We ran PBEsol on the (101̄0) facet of beta2-Na₂ThF₆ (20.7 Å thick film) and found that its γ_surf is 0.3 J/m2.
We ran r2SCAN on cubic Cd₂Zn₂SF₆ (Fd3̄m) and found that its m*_DOS (electrons) is 0.38 mₑ, its NC (300 K) is 5.8e+18 per cm³, its gap to the next-higher conduction band is 2.76 eV, its hole effective mass is 2.4 mₑ, its valence-band density-of-states effective mass is 10 mₑ and its Nv at 300 K is 8.4e+20 per cm³.
We ran r2SCAN+rVV10 shifted to the HSE06 gap on monoclinic Cs₂ThSe₃ (C2/m) and found that its long-wavelength refractive index is 2.18, its electronic part of the relative permittivity (εel) is 4.76, its n at 589 nm is 2.30, its optical anisotropy Δn in the long-wavelength limit is 0.048, its double refraction for 589 nm light is 0.067 and its νd is 12.
We ran r2SCAN+rVV10 on triclinic C₉H₁₈B₁₀ (P1̄) and found that its avg. Bader charge (C) is -0.44 e, its avg. Bader charge (H) is -0.30 e and its avg. Bader charge (B) is 0.95 e.
We ran r2SCAN on AuZn7 (Fm-3m) and found that its Au 5d PDOS per atom integrated over occupied states is 9.8, its barycentre of the filled part of the Au 5d band referenced to the Fermi energy is -5.64 eV, its Zn 3d PDOS per atom integrated over occupied states is 10 and its barycentre of the filled part of the Zn 3d band referenced to the Fermi energy is -8.04 eV.
We ran rVV10 on TaWRu4Pt2 (C2/m) and found that its E_f is -0.3 eV/atom.
When interstitial S in tetragonal SrAu₂S₂ (I4₁/amd) is calculated with r2SCAN+rVV10 with HSE06 band edges (remark: further charges may be stable), the zero-phonon energy for hole capture at a centre of charge -2 is 1.72 eV, the Franck–Condon shift for hole capture at charge -2 is 0.26 eV, the average phonon energy for hole capture in charge state -2 is 23 meV, the lower limit of the Huang-Rhys parameter for hole capture at q = -2 is 11.4, the classical hole capture barrier (q = -2) is 2.02 eV and the photoluminescence peak energy for radiative recombination of a valence-band hole with the defect in charge state -2 is 1.45 eV.
We ran r2SCAN with HSE06 band edges on interstitial La in monoclinic La₂Ti₂O₇ (P2₁) (remark: further charges may be stable) and found that its zero-phonon energy for hole capture at a centre of charge +2 is 3.80 eV, its Franck–Condon shift for hole capture at charge +2 is 0.84 eV, its average phonon energy for hole capture in charge state +2 is 73 meV, its lower limit of the Huang-Rhys parameter for hole capture at q = +2 is 11.6, its classical hole capture barrier (q = +2) is 2.60 eV and its photoluminescence peak energy for radiative recombination of a valence-band hole with the defect in charge state +2 is 2.96 eV.
When NbCoGa2 (P4/mmm) (-3% uniaxial strain along [100]) is calculated with PBEsol, the volume per atom is 14 Å3/atom.
We ran DD-r2SCANH on hexagonal ordered LiSrP₀.₅As₀.₅ (P6̄m2) and found that its calculated energy band gap is 2.2 eV.
We ran r2SCAN+rVV10 on RbMg4P3 (R-3m) and found that its modulus of rigidity is 31 GPa and its E is 75 GPa.
When Ba2Fe7O18 (P-1) is calculated with r2SCAN+U, the mean Bader atomic volume of barium is 21.4 Å3, the mean Bader atomic volume of iron is 6.6 Å3 and the mean Bader atomic volume of oxygen is 11.6 Å3.